Simulation summary

r²SCAN+rVV10 gives the cubic CsAu (100)/monoclinic Ga2O3 (100) interface a W_sep of 0.569 J/m2, a shortest interatomic distance across the interface of 2.55 angstrom and a dipole potential step across the interface of -0.253 eV.
r²SCAN+rVV10 predicts that the cubic HfC (100)/orthorhombic Sr3P4 (110) interface (remark: this method failed a lab check: work of separation) has a W_sep of 1.00 J/m2.
r²SCAN+rVV10 predicts that the cubic YPt3 (100)/trigonal CaCd2P2 (10-11) interface (remark: this method failed a lab check: work of separation) has a W_sep of 2.40 J/m2.
r²SCAN+rVV10 gives P-3m1 La2O3(0001) on P42/m La2Pd2O5(100) a W_sep of 1.08 J/m2, a shortest interatomic distance across the interface of 2.27 angstrom and a dipole potential step across the interface of 1.01 eV.
r²SCAN+rVV10 predicts that the cubic NiAl (110)/cubic RuAl (110) interface has a W_sep of 5.09 J/m2, a shortest interatomic distance across the interface of 2.48 angstrom and a work function difference (NiAl minus RuAl) of 0.0900 eV.
r²SCAN+rVV10 gives the cubic Cu3TaS4 (110)/hexagonal WS2 (0001) interface a W_sep of 0.382 J/m2, a shortest interatomic distance across the interface of 2.20 angstrom and a dipole potential step across the interface of 0.456 eV.
r²SCAN+rVV10 predicts that I4/mcm TiSb2(110) on R3c LiTaO3(11-20) (remark: this method failed a lab check: work of separation) has a W_sep of 1.61 J/m2.
r²SCAN+rVV10 predicts that the cubic ZrRh3 (110)/tetragonal CuInS2 (110) interface (remark: this method failed a lab check: work of separation) has a W_sep of 2.59 J/m2.
r²SCAN+rVV10 gives the hexagonal MgB2 (10-11)/orthorhombic FeAl3Si2 (110) interface a W_sep of 2.53 J/m2, a shortest interatomic distance across the interface of 2.13 angstrom and a work function difference (MgB2 minus FeAl3Si2) of -0.788 eV.
Experiment gives Bi on MgO a work of adhesion of 0.032 J/m² (single crystal, (110) face, 873 K, liquid metal, from contact angle). r²SCAN+rVV10 predicts that Bi (0001)/MgO (001) (rock salt type) (remark: this method failed a lab check: a work of adhesion's change between two substrates) has a W_sep of 0.33 J/m2, a work of adhesion (limited to the metal's work of cohesion) of 0.33 J/m2 and a θ_c of 87 degrees.
r²SCAN+rVV10 gives the orthorhombic Ag3Sn (001)/cubic Si (100) interface (remark: this method failed a lab check: work of separation) a W_sep of 1.71 J/m2.
r²SCAN+rVV10 gives the SiO2 (001) (I-42d)/orthorhombic AlGaN2 (010) [wurtzite (10-10)] interface a W_sep of 1.65 J/m2, a shortest interatomic distance across the interface of 1.73 angstrom and a dipole potential step across the interface of 1.34 eV.